DFT results

CePu4Co3 (space group P4/mbm) was studied in r²SCAN, where its nearest neighbours (Ce–Co) equals 2.43 Å and its nearest neighbours (Pu–Co) equals 2.71 Å.
Within r2SCAN+U, Ag2VO(P2O7) (space group P2_1/c) is found to have a nearest neighbours (P–O) of 1.52 Å, a nearest neighbours (V–O) of 1.64 Å and a nearest neighbours (Ag–O) of 2.28 Å.
Within r²SCAN, Cu2MnGaSe4 (space group I-4) is found to have a nearest neighbours (Cu–Se) of 2.40 Å, a nearest neighbours (Ga–Se) of 2.43 Å and a nearest neighbours (Mn–Se) of 2.49 Å.
Within r²SCAN, V6NiSi (space group Pm-3) is found to have a nearest neighbours (V–V) of 2.31 Å, a nearest neighbours (V–Ni) of 2.60 Å and a nearest neighbours (V–Si) of 2.61 Å.
Cs3IF2 (space group Immm) was studied in r2SCAN+rVV10, where its nearest neighbours (Cs–F) equals 2.82 Å and its nearest neighbours (Cs–I) equals 3.89 Å.
Within r²SCAN, Sr2Pd6Sb (space group C2/m) is found to have a nearest neighbours (Pd–Sb) of 2.62 Å and a nearest neighbours (Sr–Pd) of 3.04 Å.
Within r2SCAN+rVV10, Na3InU3Se8 (space group R-3m) is found to have a nearest neighbours (In–Se) of 2.83 Å, a nearest neighbours (U–Se) of 2.89 Å and a nearest neighbours (Na–Se) of 2.99 Å.
Cm3SbO7 (space group Cmcm) was studied in r²SCAN, where its nearest neighbours (Sb–O) equals 1.98 Å and its nearest neighbours (Cm–O) equals 2.28 Å.
K4V2O7 (space group C2/m) was studied in r²SCAN, where its nearest neighbours (V–O) equals 1.68 Å and its nearest neighbours (K–O) equals 2.58 Å.
Within r2SCAN+rVV10, Na3LaU2Se6 (space group C2/m) is found to have a nearest neighbours (U–Se) of 2.95 Å, a nearest neighbours (La–Se) of 3.00 Å and a nearest neighbours (Na–Se) of 3.00 Å.
Within r2SCAN+rVV10, UGeTe4 (space group Cmc21) is found to have a nearest neighbours (Ge–Te) of 2.69 Å, a nearest neighbours (Te–Te) of 2.75 Å and a nearest neighbours (U–Te) of 3.11 Å.
Within r²SCAN, Ir2PdGa3 (space group P4/mmm) is found to have a nearest neighbours (Ir–Ga) of 2.61 Å and a nearest neighbours (Pd–Ga) of 2.69 Å.
Within r²SCAN, Ca2Pd4GaGe3 (space group P-4m2) is found to have a nearest neighbours (Pd–Ge) of 2.46 Å, a nearest neighbours (Pd–Ga) of 2.54 Å and a nearest neighbours (Ca–Pd) of 3.24 Å.
Within r²SCAN, Sr3Al2NbO9 (space group P-3m1) is found to have a nearest neighbours (Al–O) of 1.91 Å, a nearest neighbours (Nb–O) of 1.98 Å and a nearest neighbours (Sr–O) of 2.69 Å.
CaLaY2Ru (space group P4/mmm) was studied in r²SCAN, where its nearest neighbours (La–Ru) equals 2.76 Å, its nearest neighbours (Y–Ru) equals 2.76 Å and its nearest neighbours (Ca–La) equals 3.90 Å.
Within r²SCAN, LaNiAs2 (space group P4/nmm) is found to have a nearest neighbours (Ni–As) of 2.36 Å, a nearest neighbours (As–As) of 2.84 Å and a nearest neighbours (La–As) of 3.16 Å.